{"formula": "monoclinic Rb₂Ca₂TeO₆", "sg": "C2/m", "xc": "r²SCAN", "unit cell volume (22 atoms) [Å³]": 380.8}
{"formula": "normal spinel magnesium orthostannate", "xc": "GGA-PBEsol", "unit-cell volume (56 atoms) [Å³]": 631.7, "volume per atom [Å³]": 11.28}
{"formula": "rhombohedral LiAgF₂", "sg": "R-3m", "xc": "r²SCAN", "unit cell volume (hexagonal axes, 12 atoms) [Å³]": 141.2}
{"formula": "trigonal NbSiC₂", "sg": "P3m1", "xc": "GGA-PBEsol", "cell volume V (Z = 3) [Å³]": 145.6}
{"formula": "cubic lutetium dihydride", "xc": "rev-vdW-DF2", "unit cell volume [Å³]": 123.1, "number of atoms in the cell": 12, "volume per atom [Å³]": 10.26}
{"formula": "Mo4AlC2As", "sg": "P-6m2", "xc": "GGA-PBEsol", "unit cell volume [Å³]": 104.9, "number of atoms in the cell": 8}
{"formula": "tenorite (cupric oxide)", "xc": "SCAN", "volume of the conventional unit cell [Å³]": 85.60, "number of formula units Z": 4}
{"formula": "elpasolite Cs2LiYCl6", "sg": "Fm-3m", "xc": "PET-OMat-S (machine-learned potential)", "conventional cell volume (40 atoms) [Å³]": 1197}